Simulation summary

We ran r2SCAN with hybrid band edges on a 4H-SiC channel with an amorphous B0.6Y0.4O1.5 dielectric (remark: a learned potential made the glass) and found that its valence band offset (barrier for holes) is 2.805 eV.
When KGaTe2 (C2/c) is calculated with r2SCAN+rVV10 shifted to the HSE06 gap, the calculated excess of the optical onset over the energy gap is 0.31 eV, the direct absorption onset at α = 10 μm⁻¹ is 2.84 eV, the absorption coefficient at 589 nm from direct transitions is 0.00 per μm and the ideal PCE at 0.5 μm absorber thickness (direct transitions only) is 12.1 %.
We ran HSE06 on Co4Al3Ge (P4/mmm) and found that its calculated band-gap energy is 0.00 eV.
When ordered BeSe0.2S0.8 (I-4m2) (temperature: 300) is calculated with Boltzmann equation in r2SCAN, the mean phonon thermal conductivity at 300 K calculated with the r2SCAN functional is 72.2 W/m-K, the κ_lat along the lowest-conductivity axis (T = 300 K, BTE, r²SCAN) is 39.43 W/m-K, the r2SCAN Boltzmann-transport lattice thermal conductivity anisotropy (highest/lowest direction) at 300 K is 2.25, the average frequency-normalised phonon linewidth at 300 K (Boltzmann transport, r2SCAN) is 0.31 % and the fractional contribution of intermode tunnelling to κph at T = 300 K from the phonon Boltzmann equation in r2SCAN is 0.26 %.
We ran PET-MAD-S 1.6 (machine-learned potential) on PdAgCuS4 (Imma) (at 6 GPa) (remark: doubtful: it relaxed to a cell whose proportions differ from the given one's by over 8%) and found that its mean atomic volume is 17.6 Å^3/atom.
We ran HSE06 on CoPdGe2 (P21/c) (2 + 2 superlattice) and found that its average DOS within approximately ±0.4 eV of the Fermi level is 0.221 states/eV per atom.
When Zr2Pt2Ag (P4/mbm) is calculated with r2SCAN, the colour parameter L* is 74, the CIELAB a* is 0.00, the CIE 1976 b* coordinate is 2 and the CIELAB chroma is 2.
When As-site O in Hg2GeSiAs4 (I-4) (in the growth that favours it most) is calculated with r2SCAN+rVV10 with HSE06 band edges, the charge-state +1 formation energy (EF at the VB maximum) is 2.27 eV, the charge-state 0 formation energy (EF at the VB maximum) is 2.36 eV and the charge-state -1 formation energy (EF at the VB maximum) is 2.86 eV.
When Nb3MoRu2 (P4/mmm) (-0.75% uniaxial strain along [001]) is calculated with PBEsol, the reflectivity at 589 nm is 66.35 %, the refractive index at 589 nm is 4.186, the imaginary part of the refractive index at 589 nm is 4.782, the refractive index at 193 nm is 0.915 and the imaginary part of the refractive index at 193 nm is 3.119.
When Ta6RhSb (Pm-3) is calculated with r2SCAN, the mean atomic volume is 17.7 Å^3/atom.
We ran r2SCAN+rVV10 on Ce4UO8S2 (R-3m) and found that its μ_U is 0.89 Bohr magnetons.
We ran r2SCAN on La5ScAg6 (Immm) and found that its interband part of Im ε(ω) at a photon energy of 0.5 eV is 76, its interband part of Im ε(ω) at a photon energy of 0.75 eV is 42, its interband part of Im ε(ω) at a photon energy of 1 eV is 26, its interband part of Im ε(ω) at a photon energy of 1.25 eV is 19, its interband part of Im ε(ω) at a photon energy of 1.5 eV is 16 and its interband part of Im ε(ω) at a photon energy of 2 eV is 11.
We ran r2SCAN on Cu2GaSe3 (Cc) and found that its Vzz at the Ga nucleus is -2.41 ×10²¹ V/m², its ηQ(Ga) is 0.85, its Ga NQCC (absolute value) is 9.95 MHz and its highest Ga NQR frequency is 5.54 MHz.
When cryolite-type K3YF6 (P21/c) is calculated with vdW-DF3-opt2, the enthalpy of formation is -3.48 eV atom⁻¹.
We ran HSE06+BSE on Mg4ZnO5 (R-3m) (+1.6% biaxial strain in the (0001) plane, other dimensions held) and found that its exciton binding energy (lowest direct state) is 0.617 eV and its n at 589 nm including e–h interaction is 1.881.
When a-Ta0.64Y0.31Ti0.05O2.165 is calculated with r2SCAN+rVV10 (remark: a learned potential made the glass; this method failed its lab check; its conductivities tend to be low), the thermal conductivity (Allen-Feldman, 300 K) is 0.720 W/m-K and the thermal diffusivity α at 300 K is 0.318 mm²/s.
We ran r2SCAN on YTi2Pt9 (P4/mmm) (remark: metallic, and in good metals electrons carry most of the heat) and found that its ratio of bulk modulus to shear modulus is 2.28, its longitudinal wave velocity is 4.61 km s⁻¹, its sound velocity vT (shear mode) is 2.43 km s⁻¹, its average sound speed v_avg is 2.71 km s⁻¹, its Debye temperature (ΘD) is 322 K and its lower limit of lattice thermal conductivity is 0.84 W/m-K.
When Ru2O5 (C2/m) is calculated with r2SCAN shifted to the HSE06 gap, the calculated excess of the optical onset over the energy gap is 0.31 eV, the direct absorption onset at α = 10 μm⁻¹ is 2.03 eV, the absorption coefficient at 589 nm from direct transitions is 16 per μm and the ideal PCE at 0.5 μm absorber thickness (direct transitions only) is 18.4 %.
When Rb3Y2HfS6 (C2/m) is calculated with r2SCAN+rVV10, the interband part of Im ε(ω) at a photon energy of 3 eV is 0.27 and the interband part of Im ε(ω) at a photon energy of 5 eV is 3.4.
We ran r2SCAN with HSE06 band edges on As-site Te in RhSbAs (P21/c) (remark: further charges may be stable) and found that its (0/1+) donor level above the valence band is 0.58 eV and its (0/1+) donor level below the conduction band is 0.01 eV.
When ordered W0.75Mo0.25 (P4/mmm) is calculated with PBEsol with spin–orbit coupling, the energy below which phonons contribute half of the electrical resistivity at 77 K is 20 meV.
We ran r2SCAN on Tb2Ni2Zn (Immm) and found that its Vzz at the Ni nucleus is 5.77 ×10²¹ V/m², its ηQ(Ni) is 0.17, its Ni NQCC (absolute value) is 22.6 MHz, its highest Ni NQR frequency is 11.4 MHz, its Vzz at the Zn nucleus is 7.55 ×10²¹ V/m² and its ηQ(Zn) is 0.61.
We ran r2SCAN on YBi2O4I (P4/mmm) and found that its ε_inf is 5.94, its lattice contribution to the static dielectric constant is 19.1, its RI is 2.44, its double refraction is 0.189, its sub-bandgap reflectance is 0.175 and its electronic polarizability is 22.0 Å³ per formula unit.
We ran MACE-MPA-0 (machine-learned potential) on FeCu2Co2Pt4 (Cm) and found that its VRH shear modulus G is 75.01 GPa, its polycrystalline Young's modulus (Hill) is 199.9 GPa, its highest Γ-point phonon frequency of the simulation cell is 207.0 cm^-1, its excess enthalpy over a mechanical mixture of C2/m Fe3Co2Pt4 and C2/m Cu3Co2Pt4 is 3.395 meV per atom, its Poisson's ratio from the Hill-averaged bulk and shear moduli is 0.332 and its longitudinal sound speed in the polycrystalline material is 4.508 km s⁻¹.
When NiFe5(PO4)6 (P1) is calculated with r2SCAN+U, the splitting between the top valence band and the next same-spin band is 0.00 eV.
We ran r2SCAN+rVV10 on Ba2H2O (Ibam) and found that its formation energy relative to the convex hull is 81 meV per atom, its energy of cohesion is 3.84 eV atom⁻¹ and its density is 4.11 g/cm³.
We ran HSE06 on CsAsPo2 (R-3m) and found that its calculated band-gap energy is 0.42 eV.
We ran r2SCAN on MgNbNi2Sn2 (R3m) and found that its average interband ε₂ between 800 and 2500 nm is 16.
We ran HSE12s+SOC on double perovskite NaLa2TaO6 (-2.4% biaxial strain in the (010) plane) and found that its calculated band-gap energy is 5.88 eV.
When Mg2IrAg (P4/mmm) is calculated with r2SCAN, the mean Bader atomic volume of magnesium is 5.4 Å^3, the mean Bader atomic volume of iridium is 28.4 Å^3 and the mean Bader atomic volume of silver is 25.9 Å^3.
When NiAg3 (I4/mmm) is calculated with LDA, the average DOS within approximately ±0.2 eV of the Fermi level is 0.468 states/eV per atom and the mean magnitude of the group velocity on the Fermi surface is 6.052 10⁵ m/s.
We ran HSE06 on Ta6Ni7 (R-3m) and found that its calculated band-gap energy is 0.00 eV.